DFT results

- O9 Ti3 V2 (#15): r2SCAN+U me* along c 2.2 m₀, electron effective mass me* along the b direction 4.5 m₀
- As1 O1 Y1 Zn1 (#129), (102) slab, top layer ZnO, then As, from the bulk band edges: HSE06 CBM depth below vacuum 2.56 eV